DFT results

amorphous Co63B24Nb13 by r²SCAN (remark: a learned potential made the glass) => density 8.30 g/cm³